Calculated properties

Sr3Ni4In2 (C2/m, #12)
functional: DFT (r2SCAN)
interband ε2 at 0.5 eV: 66
interband ε2 at 0.75 eV: 32
interband ε2 at 1 eV: 18
interband ε2 at 1.25 eV: 17
interband ε2 at 1.5 eV: 16
interband ε2 at 2 eV: 13